Calculated properties

[r²SCAN] Ag2BiSnO6 in C2: cell volume V = 300.8 Å³, number of formula units Z = 2, volume per atom = 15.04 Å³
[r²SCAN] Pt2Si in P-62m: cell volume V (Z = 3) = 131.0 Å³
[GGA-PBEsol] Sr2NdRuO6 in Fm-3m (remark: doubtful): cell volume V (40 atoms) = 554.2 Å³, volume per atom = 13.85 Å³
[r²SCAN] CMoOTa in #156: cell volume V (4 atoms) = 43.60 Å³
[GGA-PBE] AgInSeTe in #24: cell volume V (Z = 4) = 510.6 Å³, volume per atom = 31.91 Å³
[MACE-MPA-0 (machine-learned potential)] Al4AsP3 in #38: cell volume V = 340.3 Å³, number of formula units Z = 2
[r²SCAN] AgCo3TaTi in #160: cell volume V (hexagonal axes) = 254.6 Å³, number of formula units Z = 3, volume per atom = 14.15 Å³
[r2SCAN+rVV10] Bi2F12Pd in #2: cell volume V (15 atoms) = 192.1 Å³